Calculated properties

r2SCAN+rVV10 gives Sc4RuCo2Zn (R-3m) a unit cell volume (hexagonal axes) of 382.0 Å³ and a number of atoms in the cell of 24.
r2SCAN gives LiYO₂ (P4/nmm, no. 129) a unit cell volume (8 atoms) of 98.72 Å³.
r2SCAN0 predicts that CaSiF6 (R-3) has a unit cell volume (hexagonal axes, Z = 3) of 321.8 Å³.
PBEsol+D3 predicts that BaSr₂Bi₂ (P3̄m1, no. 164) (remark: doubtful: it relaxed to a cell whose proportions differ from the given one's by over 8%) has a unit cell volume of 204.9 Å³ and a number of formula units Z of 1.
MACE-MPA-0 (machine-learned potential) gives Ta₈C₅ (R3̄m, no. 166) a unit cell volume (hexagonal axes) of 506.8 Å³ and a number of formula units Z of 3.
r2SCAN+U gives CsBaTiF₆ (Imma, no. 74) a unit cell volume of 698.4 Å³, a number of atoms in the cell of 36 and a volume per atom of 19.40 Å³.
r2SCAN predicts that Li2SrGeS4 (I-42m) has a unit cell volume of 337.0 Å³, a number of formula units Z of 2 and a volume per atom of 21.06 Å³.
LDA predicts that FePtAl2 (P4/mmm) has a unit cell volume (Z = 1) of 49.86 Å³ and a volume per atom of 12.46 Å³.
PBEsol predicts that Ba₂ZrSnO₆ (P4/mmm, no. 123) has a unit cell volume (10 atoms) of 144.3 Å³.
r2SCAN gives CaTa₂O₄ (Cmcm, no. 63) a unit cell volume of 334.6 Å³ and a number of formula units Z of 4.
PBE gives SnGeSe₂ (P4/mmm, no. 123) a unit cell volume of 102.5 Å³ and a number of formula units Z of 1.
OFR2 gives MnPd (P4/mmm, no. 123) (remark: not the ground state) a unit cell volume of 29.20 Å³ and a number of atoms in the cell of 2.
SG4 predicts that AlB₃N₄ (P4̄m2, no. 115) has a unit cell volume of 54.80 Å³, a number of atoms in the cell of 8 and a volume per atom of 6.850 Å³.
SevenNet-0 (machine-learned potential) predicts that In6P5As (R3) has a unit cell volume (hexagonal axes, Z = 3) of 962.4 Å³.
r2SCAN+D3(BJ)-ATM predicts that Ca₂ScTaO₆ (P4/mmm, no. 123) has a unit cell volume of 127.8 Å³ and a number of formula units Z of 1.
PBE gives HfZr (Pm3̄m, no. 221) a unit cell volume of 45.36 Å³ and a number of atoms in the cell of 2.
PBEsol predicts that Ta5NbC6 (P-62m) has a unit cell volume (12 atoms) of 142.7 Å³.
LDA gives NbRuIr (P6₃/mmc, no. 194) a unit cell volume (Z = 2) of 88.35 Å³.
r2SCAN gives ScFeAl (Imma) a unit cell volume (12 atoms) of 194.4 Å³.
PBEsol gives TlInSe (C2/m, no. 12) a unit cell volume (Z = 4) of 343.5 Å³ and a volume per atom of 28.62 Å³.
HSE06 gives La₂LuCl₉ (P6₃/m, no. 176) a unit cell volume (Z = 2) of 619.4 Å³ and a volume per atom of 25.81 Å³.
LDA predicts that titanium difluoride (TiF₂) (R3m, no. 160) has a unit cell volume (hexagonal axes) of 96.15 Å³ and a number of formula units Z of 3.
r2SCAN predicts that aluminum fluoride (AlF₃) (Pm3̄m, no. 221) has a unit cell volume (Z = 1) of 46.68 Å³.
LDA predicts that AlBAs₂ (Pmma, no. 51) has a unit cell volume of 161.1 Å³, a number of atoms in the cell of 8 and a volume per atom of 20.14 Å³.
r2SCAN+rVV10 predicts that CsCdSbSe₃ (Cc, no. 9) has a unit cell volume (24 atoms) of 777.6 Å³ and a volume per atom of 32.40 Å³.
PET-OMat-S (machine-learned potential) predicts that B5N4As (Imm2) has a unit cell volume of 144.6 Å³ and a number of formula units Z of 2.
r2SCAN predicts that TaSbO₄ (Pnna, no. 52) has a unit cell volume (24 atoms) of 328.6 Å³ and a volume per atom of 13.69 Å³.
r2SCAN predicts that SrHSCl (P6₃mc, no. 186) (remark: doubtful: it relaxed to a cell whose proportions differ from the given one's by over 8%) has a unit cell volume (Z = 2) of 215.2 Å³.
r2SCAN+D3(BJ) gives C4H10Se (P21) a unit cell volume of 280.1 Å³ and a number of atoms in the cell of 30.
BEEF-vdW gives ZrAl3-type Pd₃In (I4/mmm, no. 139) a unit cell volume of 270.6 Å³ and a number of formula units Z of 4.
rev-vdW-DF2 predicts that CdI2-type iron(II) bromide has a unit cell volume of 72.83 Å³, a number of formula units Z of 1 and a volume per atom of 24.28 Å³.
r2SCAN+rVV10 gives Ru2WO7 (P21/c) a unit cell volume (40 atoms) of 455.2 Å³ and a volume per atom of 11.38 Å³.